Calculated properties

When the TiC–HfO2–SiO2 heterostructure with 1.8 nm of HfO2, 0.7 nm of SiO2, an oxygen plane hosting 3 N and a contact plane hosting 4 Al is calculated with VASP (PBE), the VGS(th) is -0.0492 V, the channel charge per unit area is 12.0 10¹²/cm² and the effective work function of the gate electrode (Φm,eff) is 4.16 eV.